First-principles data

Task: estimate the r²SCAN+rVV10 result for C4H12N2NiO6S2 (space group No. 14).
Answer: avg. Bader charge (N) -1.11 e, avg. Bader charge (H) 0.19 e, avg. Bader charge (Ni) 1.34 e, avg. Bader charge (C) 0.09 e, avg. Bader charge (O) -1.41 e and avg. Bader charge (S) 3.32 e

Q: What does r²SCAN+rVV10 give for VW2Se4S2 (space group P3m1)?
A: The avg. Bader charge (V) is 1.54 e, the avg. Bader charge (W) is 1.16 e, the avg. Bader charge (Se) is -0.57 e and the avg. Bader charge (S) is -0.79 e.

Task: estimate the r²SCAN+U result for Na4FeO3 (space group Cc).
Answer: avg. Bader charge (Na) 0.84 e, avg. Bader charge (Fe) 1.09 e and avg. Bader charge (O) -1.48 e

Q: What does r²SCAN give for YNi4Au8 (space group I4/mmm)?
A: The avg. Bader charge (Y) is 1.96 e, the avg. Bader charge (Ni) is 0.24 e and the avg. Bader charge (Au) is -0.37 e.

Q: What does r²SCAN give for CoCuFrS2 (space group No. 119)?
A: The avg. Bader charge (Fr) is 0.81 e, the avg. Bader charge (Cu) is 0.50 e, the avg. Bader charge (Co) is 0.83 e and the avg. Bader charge (S) is -1.07 e.

Q: What does r²SCAN give for Al18Mo2Mg3 (space group No. 227)?
A: The avg. Bader charge (Mg) is 1.49 e, the avg. Bader charge (Mo) is -4.19 e and the avg. Bader charge (Al) is 0.22 e.

Q: What does r²SCAN+rVV10 give for Ca2FeCoB2 (space group P-4m2)?
A: The avg. Bader charge (Fe) is 0.02 e, the avg. Bader charge (Co) is -0.23 e and the avg. Bader charge (B) is -0.88 e.

Q: What does r²SCAN give for WNbTa2 (space group No. 225)?
A: The avg. Bader charge (Ta) is 0.36 e, the avg. Bader charge (Nb) is 0.31 e and the avg. Bader charge (W) is -1.03 e.